| Formula | Space group | Case | Theory | Remark | Result |
|---|---|---|---|---|---|
| Ti2MoRu | No. 225 | - | DFT (LDA) | - | lowest zone-center optical phonon frequency (negative if imaginary) 180.2 cm-1 |
| FeCoPt(100) slab | No. 107 | 6.7 Å film | HSE12s | doubtful: it includes the strain energy of another functional's geometry | E_surf 2.02 J/m2 |
| LuCu2O4(101) slab | No. 88 | outermost layer O, subsurface O and 3 Cu, from the bulk band edges | DFT-HSE06 | - | surface ionization potential (IP) 8.40 eV |
| body-centered tetragonal Li3BN2 | - | - | derived from diffusion Monte Carlo on cohesion (with LDA's fixed nodes) and from the RPA on formation and cohesion (on r2SCAN's orbitals) | - | RPA underestimation of the cohesive energy 0.20 eV per atom |